compound	space group	functional	result
Nb3Ag5	Cmmm	r²SCAN	unit cell volume (16 atoms) 284.5 Å³
stannite-type CZGS	-	r²SCAN	unit cell volume 296.3 Å³; number of atoms in the cell 16; volume per atom 18.52 Å³
C<sub>2</sub>HgN<sub>2</sub>S<sub>2</sub>	P2<sub>1</sub>/c, no. 14	r2SCAN+D3(BJ)	volume of the unit cell 268.1 Å³; number of formula units Z 2
VTiNa<sub>4</sub>F<sub>10</sub>	C2/m, no. 12	GGA-PBEsol	unit cell volume 439.8 Å³; number of atoms in the cell 32